formula & symmetry & method & remark & result \\
\hline
Cu2ZnO2 & P212121 & r²SCAN+rVV10 & - & conventional cell volume (Z = 4) 248.8 Å³ \\
Ga2Al2P3Bi & P3m1 & r²SCAN+SOC & - & conventional cell volume 183.0 Å³; number of atoms in the cell 8 \\
Y₂Si₃Al₃ & Pmmm & GGA-PBEsol & - & conventional cell volume (8 atoms) 143.6 Å³ \\
Ba₂MnNbO₆ & C2/c & r²SCAN+U & - & conventional cell volume 537.6 Å³; number of atoms in the cell 40 \\
C₄H₁₈Ca₂Cl₄O₈ & P2₁/c & r²SCAN+rVV10 & - & conventional cell volume (72 atoms) 753.8 Å³ \\
LiPtCrO₄ & Imma & r²SCAN & - & conventional cell volume (Z = 4) 300.7 Å³ \\
rock-salt TlCl & - & GGA-PBE & - & conventional cell volume (Z = 4) 276.0 Å³; volume per atom 34.50 Å³ \\
Zr₃TaSe₈ & R3̄m & rVV10 & - & conventional cell volume (hexagonal axes) 926.5 Å³; number of atoms in the cell 36 \\
FeRu & P4/mmm & GGA-PBE & - & conventional cell volume (Z = 1) 24.53 Å³ \\
NiOs₂O₆ & P3̄1c & r²SCAN & - & conventional cell volume 182.9 Å³; number of atoms in the cell 18 \\
Fe₂Co₃Pt₃ & P4̄m2 & GGA-PBEsol & - & conventional cell volume (Z = 1) 100.7 Å³; volume per atom 12.58 Å³ \\
Na₂TaNbO₆ & C2 & GGA-PBEsol & - & conventional cell volume (20 atoms) 270.4 Å³; volume per atom 13.52 Å³ \\
Hf₂Al & I4/mcm & GGA-PBEsol & - & conventional cell volume 237.0 Å³; number of atoms in the cell 12 \\
NiBe3 & I4/mmm & r²SCAN & - & conventional cell volume (Z = 2) 66.80 Å³ \\
WCuAl & Fmmm & BLYP & - & conventional cell volume (Z = 8) 364.4 Å³ \\
LaFeCrO₄ & R3m & PET-OMat-S (machine-learned potential) & - & conventional cell volume (hexagonal axes, 21 atoms) 299.4 Å³; volume per atom 14.26 Å³ \\
chalcopyrite AgAlTe₂ & - & GGA-PBE & - & conventional cell volume (16 atoms) 503.5 Å³; volume per atom 31.47 Å³ \\
Ge₂O₃(OH)Cl & P1 & r²SCAN+D4 & - & conventional cell volume (8 atoms) 137.7 Å³ \\
Li₂MgCdBi₂ & P4̄m2 & SG4 & - & conventional cell volume 155.4 Å³; number of formula units Z 1; volume per atom 25.90 Å³ \\
In₂AlAs₃ & P3m1 & GGA-PBEsol & - & conventional cell volume (6 atoms) 157.8 Å³; volume per atom 26.31 Å³ \\
Sc2Ru4GaSn & P4/mmm & PET-MAD-S 1.6 (machine-learned potential) & - & conventional cell volume 123.8 Å³; number of formula units Z 1; volume per atom 15.48 Å³ \\
YMoB3 & P21/m & r²SCAN & - & conventional cell volume (Z = 2) 115.1 Å³ \\
KMg₄Mn₆O₁₅ & Im3̄m & r²SCAN+U & - & conventional cell volume 566.3 Å³; number of formula units Z 2 \\
SrCa2S3 & P-3m1 & MACE-MPA-0+D3(BJ) (machine-learned potential) & - & conventional cell volume 143.4 Å³; number of atoms in the cell 6 \\
GaVO4 & Pnc2 & PET-OMat-S (machine-learned potential) & - & conventional cell volume 122.5 Å³; number of atoms in the cell 12 \\
O3-NaTiS2 & R-3m & optB88-vdW & - & conventional cell volume (hexagonal axes, Z = 3) 219.9 Å³ \\
YbBr₂ & Pbca & MACE-MPA-0 (machine-learned potential) & - & conventional cell volume (Z = 8) 703.0 Å³; volume per atom 29.29 Å³ \\
TiMn₃Co₄ & Im3̄m & r²SCAN & doubtful & conventional cell volume 192.2 Å³; number of atoms in the cell 16; volume per atom 12.01 Å³ \\
Sc₂AlGa & Fm3̄m & MS0 & - & conventional cell volume 305.9 Å³; number of formula units Z 4 \\
ScGe₂NbTe₈ & Cm & GGA-PBEsol & - & conventional cell volume 667.1 Å³; number of formula units Z 2 \\
Cd₃MnS₃Se & Amm2 & r²SCAN & - & conventional cell volume (16 atoms) 406.5 Å³ \\
CaNiC₂ & Amm2 & DFT-LDA & - & conventional cell volume 94.52 Å³; number of atoms in the cell 8; volume per atom 11.82 Å³ \\